Calculated properties

crystal  space group  theory  surface ionization energy (G0W0) [eV]  electron affinity χ of the lowest-energy surface from G_0W_0 [eV]
(102)-oriented Hg₂O₄N surface  P2₁/c  band alignment in G0W0 (on r2SCAN's bands)  7.70  4.70